Simulation summary

monoclinic Os2SbAsTe2 (space group P21, #4) by r²SCAN → unit-cell volume (12 atoms) 256.6 Å³